compound & symmetry & case & method & remark & dissolution energy of the dopant [eV] & dopant solution energy at the solubility limit [eV] & volume change per dopant atom [Å3] & solute-vacancy binding energy [eV] \\
\hline
Hf15PdSi16 & #8 & dilute-limit Pd incorporation & r²SCAN & with the Pd on Si & -0.37 & 0.86 & 6.4 & -0.46 \\